Simulation summary

Calculations on Ba2RhPd3In4 (P-4m2, tetragonal) with r²SCAN yield an ε″ (interband, 0.5 eV) of 89, an ε″ (interband, 0.75 eV) of 46, an ε″ (interband, 1 eV) of 36, an ε″ (interband, 1.25 eV) of 26, an ε″ (interband, 1.5 eV) of 19 and an ε″ (interband, 2 eV) of 11. Calculations on TiRu4Si3 (Pmmm) with r²SCAN yield an ε″ (interband, 0.5 eV) of 16, an ε″ (interband, 0.75 eV) of 11, an ε″ (interband, 1 eV) of 18, an ε″ (interband, 1.25 eV) of 18, an ε″ (interband, 1.5 eV) of 18 and an ε″ (interband, 2 eV) of 19. With r2SCAN+rVV10, we obtain for TlLa5Te4 (I4/m, tetragonal) an ε″ (interband, 0.5 eV) of 24, an ε″ (interband, 0.75 eV) of 15, an ε″ (interband, 1 eV) of 17, an ε″ (interband, 1.25 eV) of 13, an ε″ (interband, 1.5 eV) of 11 and an ε″ (interband, 2 eV) of 7.9. Calculations on Ba2Au4InGa3 (P-4m2, tetragonal) with r²SCAN yield an ε″ (interband, 3 eV) of 5.9 and an ε″ (interband, 5 eV) of 6.3.